Calculated properties

[r2SCAN] Al₆PtY₂ [P3̄m1]: energy above hull = 105 meV/atom, cohesive energy = 4.59 eV/atom, states at Fermi level = 0.42 per eV per atom, unenhanced Sommerfeld coefficient = 8.91 mJ/(mol K²), density = 5.22 g/cm³, formation energy with spin-orbit coupling = -0.648 eV/atom
[r2SCAN] MoFeGaC [P-3m1]: energy above hull = 165 meV/atom, cohesive energy = 5.17 eV/atom, states at Fermi level = 0.44 per eV per atom, unenhanced Sommerfeld coefficient = 4.12 mJ/(mol K²), density = 8.10 g/cm³
[r2SCAN] CRe₂Si₂Th₂ [C2/m]: energy above hull = 0.0 meV/atom, cohesive energy = 6.93 eV/atom, states at Fermi level = 0.27 per eV per atom, unenhanced Sommerfeld coefficient = 4.48 mJ/(mol K²), density = 11.57 g/cm³, formation energy with spin-orbit coupling = -0.654 eV/atom
[r²SCAN+rVV10] PSi₂Te₃Y₆ [C2/m]: energy above hull = 2 meV/atom, cohesive energy = 5.39 eV/atom, states at Fermi level = 0.20 per eV per atom, unenhanced Sommerfeld coefficient = 5.8 mJ/(mol K²), density = 5.20 g/cm³, formation energy with spin-orbit coupling = -1.491 eV/atom
[r2SCAN] CoFe₄Ta [F4̄3m]: energy above hull = 159 meV/atom, cohesive energy = 5.19 eV/atom, states at Fermi level = 1.13 per eV per atom, unenhanced Sommerfeld coefficient = 15.96 mJ/(mol K²), density = 10.25 g/cm³, formation energy with spin-orbit coupling = 0.033 eV/atom
[r2SCAN] NP₃S₄Sc₈ [R3̄m]: energy above hull = 70 meV/atom, cohesive energy = 5.63 eV/atom, states at Fermi level = 0.35 per eV per atom, unenhanced Sommerfeld coefficient = 13.3 mJ/(mol K²), density = 3.56 g/cm³
[r2SCAN] Mg₈PdSi₂ [C2/m]: energy above hull = 93 meV/atom, cohesive energy = 2.64 eV/atom, states at Fermi level = 0.21 per eV per atom, unenhanced Sommerfeld coefficient = 5.5 mJ/(mol K²), density = 2.77 g/cm³
[r2SCAN] Fe₁₃Si₃ [Pm3̄m]: energy above hull = 17 meV/atom, cohesive energy = 4.82 eV/atom, states at Fermi level = 0.71 per eV per atom, unenhanced Sommerfeld coefficient = 26.7 mJ/(mol K²), density = 7.42 g/cm³
[r2SCAN] Mo₂Pt₅Rh [Amm2]: energy above hull = 69 meV/atom, cohesive energy = 5.89 eV/atom, states at Fermi level = 0.66 per eV per atom, unenhanced Sommerfeld coefficient = 12.40 mJ/(mol K²), density = 17.52 g/cm³, formation energy with spin-orbit coupling = -0.246 eV/atom
[r2SCAN] La₂PdPt₃Zn₄ [P4̄m2]: energy above hull = 26 meV/atom, cohesive energy = 4.34 eV/atom, states at Fermi level = 0.42 per eV per atom, unenhanced Sommerfeld coefficient = 10.0 mJ/(mol K²), density = 10.64 g/cm³, formation energy with spin-orbit coupling = -0.829 eV/atom
[r2SCAN] Y3Cu4Ag2 [C2/m]: energy above hull = 46 meV/atom, cohesive energy = 3.96 eV/atom, states at Fermi level = 0.59 per eV per atom, unenhanced Sommerfeld coefficient = 12.42 mJ/(mol K²), density = 7.00 g/cm³
[r2SCAN] Sc3Mn2RhGe3 [Amm2]: energy above hull = 0.0 meV/atom, cohesive energy = 4.78 eV/atom, states at Fermi level = 0.40 per eV per atom, unenhanced Sommerfeld coefficient = 8.37 mJ/(mol K²), density = 6.11 g/cm³
[r2SCAN] NTi₃Zn [Cmcm]: energy above hull = 0.0 meV/atom, cohesive energy = 5.07 eV/atom, states at Fermi level = 0.66 per eV per atom, unenhanced Sommerfeld coefficient = 7.80 mJ/(mol K²), density = 5.48 g/cm³
[r²SCAN+U] Ac₃AlNi₂O₉ [P3̄m1]: energy above hull = 16 meV/atom, states at Fermi level = 0.08 per eV per atom, unenhanced Sommerfeld coefficient = 2.7 mJ/(mol K²), density = 9.10 g/cm³, formation energy with spin-orbit coupling = -2.861 eV/atom
[r2SCAN] HfNi2Zn [Fm-3m]: energy above hull = 18 meV/atom, cohesive energy = 4.70 eV/atom, states at Fermi level = 0.58 per eV per atom, unenhanced Sommerfeld coefficient = 5.44 mJ/(mol K²), density = 11.06 g/cm³, formation energy with spin-orbit coupling = -0.422 eV/atom
[r2SCAN] Au₈CrIn₂ [Immm]: energy above hull = 43 meV/atom, cohesive energy = 3.34 eV/atom, states at Fermi level = 0.33 per eV per atom, unenhanced Sommerfeld coefficient = 8.5 mJ/(mol K²), density = 15.1 g/cm³, formation energy with spin-orbit coupling = -0.097 eV/atom